Simulation summary

When CsRb2IrF6 [Pmmn] is calculated with r2SCAN meta-GGA, the heat of formation is -2.48 eV atom⁻¹.

We ran PET-MAD-S 1.6 (machine-learned potential) on Sc5PTe4 [Immm] and found that its heat of formation is -1.40 eV atom⁻¹.